First-principles data

crystal & space group & theory & magnitude of the Cu spin magnetic moment with spin-orbit coupling [Bohr magnetons] & magnitude of the Mn spin magnetic moment with spin-orbit coupling [Bohr magnetons] \\
\hline
Ac₄Cu₃MnO₁₂ & Im-3m & r2SCAN+U & 0.69 & 2.80 \\